First-principles data

low-cristobalite AlPO4 (space group C2221), electrons / HSE06 with spin–orbit coupling / S at carrier concentration 1e+18 cm⁻³ and T = 600 K -505 μV/K / S at carrier concentration 1e+19 cm⁻³ and T = 600 K -309 μV/K / S at carrier concentration 1e+20 cm⁻³ and T = 600 K -132 μV/K
titanium tin oxide TiSnO<sub>4</sub> (space group No. 109) / HSE06 hybrid DFT / theoretical VBM–CBM gap 3.44 eV
Zr-Rh-Al compound Zr<sub>2</sub>RhAl<sub>3</sub> (space group No. 194) / r2SCAN meta-GGA / number of electrons in occupied 4d states per Zr atom 3.0 / normalized first moment of the occupied Zr 4d projected density of states about E<sub>F</sub> -1.83 eV / number of electrons in occupied 4d states per Rh atom 8.4 / normalized first moment of the occupied Rh 4d projected density of states about E<sub>F</sub> -2.86 eV / number of electrons in occupied 3p states per Al atom 2.3 / normalized first moment of the occupied Al 3p projected density of states about E<sub>F</sub> -3.25 eV
CrPd12Zn3 (space group P4/mmm) / GGA-PBEsol / E<sub>form</sub> -0.24 eV per atom
W3MoSe4Te4 (space group Cm), +2% uniaxial strain along [100] / r2SCAN+D3(BJ) / longest center-to-vertex distance in the Mo coordination polyhedron 2.717 angstrom / mean transverse normal strain -0.151 %
W<sub>2</sub>CoLa<sub>2</sub>Ba<sub>2</sub>O<sub>12</sub> (space group No. 166) / r2SCAN+U / number of electrons in occupied 5p states per Ba atom 5.9 / barycentre of the filled part of the Ba 5p band referenced to the valence band edge E<sub>v</sub> -11.85 eV / number of electrons in occupied 5d states per La atom 1.1 / barycentre of the filled part of the La 5d band referenced to the valence band edge E<sub>v</sub> -3.71 eV / number of electrons in occupied 4f states per La atom 0.2 / barycentre of the filled part of the La 4f band referenced to the valence band edge E<sub>v</sub> -2.61 eV
holmium rhodium germanide Ho<sub>4</sub>Rh<sub>7</sub>Ge<sub>6</sub> (space group No. 229) / r2SCAN meta-GGA / ħω_p (intraband, unscreened) 2.84 eV / energy of the lowest plasmon mode 17.01 eV / solar-weighted absorptance of an optically thick sample 47 % / daylight transmittance of a 10 nm film 19 % / average interband dielectric loss factor ε″ over the 800–2500 nm band 24
ZrPd6In (space group P4/mmm) / MS-PBEl / D(E) averaged from about 0.4 eV below to about 0.4 eV above E<sub>F</sub> 0.462 states/eV per atom
P63/mmc Mg(0001) on P6/mmm SrPd5(0001) / r2SCAN+rVV10 / work of interfacial separation 3.80 J m⁻² / shortest nearest-neighbor distance across the interface 2.63 angstrom / work function difference (Mg minus SrPd<sub>5</sub>) -1.25 eV
Co-Pt-Fe compound CoPt<sub>5</sub>Fe<sub>2</sub> (space group No. 139) / PET-OMat-S (machine-learned potential) / elastic stiffness c44 120.4 GPa / Poisson's ratio (Voigt–Reuss–Hill average) 0.271 / isotropic aggregate V<sub>P</sub> 4.324 km/s / polycrystalline transverse sound velocity 2.423 km/s / θ<sub>D</sub> from the mean sound velocity 330.5 K
lithium cerium yttrium sulfide LiCeYS<sub>4</sub> (space group No. 74) / r2SCAN with spin–orbit coupling / valence-band spin splitting Δ<sub>v</sub> 0.00 meV / linear spin-splitting coefficient for holes 0.00 eV Å / energy separation of the spin-split conduction bands 0.00 meV / SOC-induced spin-splitting parameter α (conduction band) 0.00 eV Å
Cu-Al compound Cu<sub>3</sub>Al (space group No. 62) / r2SCAN meta-GGA / maximum ρλ over the transport axes 10.4 ×10⁻¹⁶ Ω m²
GeSiC<sub>2</sub> (space group No. 160), at 5 GPa / r2SCAN meta-GGA / theoretical VBM–CBM gap 0.53 eV
AlNb<sub>2</sub>C MAX phase (space group No. 194) / r2SCAN meta-GGA (remark: without LO-TO splitting) / ω<sub>max</sub>(Γ) 634 1/cm
La3Pt2CuIn3 (space group P-62m), (10-10) surface, 13.3 Å film / HSE06 hybrid DFT / theoretical VBM–CBM gap 0.00 eV
AgCmTe<sub>2</sub> (space group No. 113) / r2SCAN+rVV10 / hole effective mass m<sub>h</sub>* in the (001) plane 0.57 m_e / m*<sub>h</sub>,∥c 0.40 m_e
Ba3NTe (space group Cmcm), (010) surface / GGA-PBEsol / surface energy σ 0.16 J m⁻²
sodium protactinium titanium oxide NaPaTiO<sub>5</sub> (space group No. 15) / r2SCAN meta-GGA / EFG tensor eigenvalue V<sub>zz</sub> for Ti 2.39 ×10²¹ V/m² / EFG asymmetry (Ti) 0.65 / unsigned quadrupole coupling constant (QCC) of Ti 14.3 MHz / highest-frequency Ti NQR line 2.92 MHz
chalcopyrite CuBS<sub>2</sub> (101)/cubic Sc<sub>2</sub>O<sub>3</sub> (100) interface / r2SCAN+rVV10 with HSE06 band edges / barrier height for holes going from CuBS<sub>2</sub> to Sc<sub>2</sub>O<sub>3</sub> 2.11 eV / barrier height for electrons going from Sc<sub>2</sub>O<sub>3</sub> to CuBS<sub>2</sub> -0.83 eV
Ba-Rh-Sn compound Ba<sub>2</sub>RhSn (space group No. 160) / r2SCAN+rVV10 / density of states at the Fermi level 0.92 per eV per atom
Sc-Ti-Ni compound ScTiNi (space group No. 189) / r2SCAN meta-GGA / cell parameter a 6.308 angstrom / unit cell dimension c 4.376 angstrom / mass per unit volume 5.005 g/cm3 / ⟨d<sub>NN</sub>⟩ 2.466 angstrom
ZnAlAsSe (space group P3m1) / r2SCAN meta-GGA / mass per unit volume 4.48 g/cm3 / energy relative to competing phases 7 meV atom⁻¹ / cohesive energy E<sub>c</sub> 3.35 eV per atom
Au-Sn-Bi compound Au<sub>3</sub>Sn<sub>2</sub>Bi<sub>3</sub> (space group No. 63) / r2SCAN+rVV10 / average atomic basin volume of gold from Bader analysis 24.8 Å^3 / average atomic basin volume of tin from Bader analysis 22.1 Å^3 / average atomic basin volume of bismuth from Bader analysis 27.1 Å^3
strontium gallium lead nitride Sr<sub>2</sub>GaPbN (space group No. 11) / r2SCAN meta-GGA / volume 26.2 Å3/atom
lanthanum manganese nickel phosphide LaMnNiP<sub>2</sub> (space group No. 119) / r2SCAN meta-GGA / average interband dielectric loss factor ε″ over the 800–2500 nm band 22
In<sub>7</sub>N<sub>2</sub>P<sub>4</sub>As (space group No. 160), uniaxial strain ∥ [11-20]: -0.75% / r2SCAN+D4 / volume 22.8 Å3/atom
Nb-Co-Ni-Zn compound NbCoNiZn (space group No. 216) / r2SCAN meta-GGA / T<sub>Curie</sub> 192 K / mean-field critical temperature 209 K / paramagnetic Curie–Weiss temperature 209 K / bandwidth of spin-wave excitations 77 meV
RhIrAl2 (space group Fm-3m) / r2SCAN meta-GGA / absorption cross section per particle volume (C<sub>abs</sub>/V) for a small sphere immersed in water, 400 to 700 nm 17 μm²/μm³ / absorption cross section per particle volume (C<sub>abs</sub>/V) for a small sphere immersed in water, 700 to 1350 nm 6.6 μm²/μm³
Ca2CrF6 (space group P42/mnm) / r2SCAN+U / net magnetic moment μ 0.44 Bohr magnetons per atom
Pt₃TeSSe₄ (space group P3m1, #156), ε_biax = +2% in the (0001) plane / HSE06+D3(BJ) / D(E) averaged from about 0.2 eV below to about 0.2 eV above E<sub>F</sub> 0.219 states/eV per atom / strain energy E<sub>s</sub> 10.28 meV atom⁻¹ / average in-plane stress (tensile positive) 4.251 GPa
NiSi/Si (110) stack, with interfacial O / r2SCAN meta-GGA / interfacial energy γ 0.18 J m⁻²
lanthanum arsenide LaAs<sub>5</sub> (space group No. 11) / r2SCAN meta-GGA / distance between nearest arsenic atoms 2.43 angstrom / NN La–As separation 3.02 angstrom